First-principles data

r2SCAN predicts that Ti2SbN in P63/mmc has a N 2p orbital occupancy per atom of 4.2 and a DOS-weighted average of E − EF over occupied N 2p states of -5.36 eV.

r²SCAN+rVV10 predicts that LaYTe2 in R3m has a La 5d orbital occupancy per atom of 2.3, a DOS-weighted average of E − EF over occupied La 5d states of -2.67 eV, a La 4f orbital occupancy per atom of 0.1, a DOS-weighted average of E − EF over occupied La 4f states of -2.48 eV, an Y 4d orbital occupancy per atom of 2.1 and a Te 5s orbital occupancy per atom of 1.6.

r2SCAN predicts that YCo4B in P6/mmm has an Y 4d orbital occupancy per atom of 2.2, a DOS-weighted average of E − EF over occupied Y 4d states of -2.82 eV, a Co 3d orbital occupancy per atom of 7.8, a DOS-weighted average of E − EF over occupied Co 3d states of -2.48 eV, a B 2p orbital occupancy per atom of 2.7 and a DOS-weighted average of E − EF over occupied B 2p states of -4.18 eV.

r2SCAN gives In5Ni2Zr4 in P2/m, no. 10 an In 5p orbital occupancy per atom of 2.2 and a DOS-weighted average of E − EF over occupied In 5p states of -2.94 eV.

r2SCAN predicts that In4CuBa in Pmma, no. 51 has an In 5p orbital occupancy per atom of 2.2 and a DOS-weighted average of E − EF over occupied In 5p states of -3.09 eV.

r2SCAN gives Pd6Bi2P in Fm-3m a P 3p orbital occupancy per atom of 3.4 and a DOS-weighted average of E − EF over occupied P 3p states of -5.25 eV.

r²SCAN+rVV10 gives C12H8F3N3O in P-1 a C 2p orbital occupancy per atom of 2.6, an occupied C 2p band center relative to the valence band maximum of -5.15 eV, a H 1s orbital occupancy per atom of 0.7, an occupied H 1s band center relative to the valence band maximum of -5.99 eV, an O 2p orbital occupancy per atom of 4.6 and an occupied O 2p band center relative to the valence band maximum of -3.01 eV.

r²SCAN+rVV10 predicts that ordered TcSe0.5S1.5 in P-1, no. 2 has a Tc 4d orbital occupancy per atom of 5.7, an occupied Tc 4d band center relative to the valence band maximum of -3.08 eV, a Se 4p orbital occupancy per atom of 4.3, an occupied Se 4p band center relative to the valence band maximum of -2.67 eV, a S 3p orbital occupancy per atom of 4.3 and an occupied S 3p band center relative to the valence band maximum of -3.80 eV.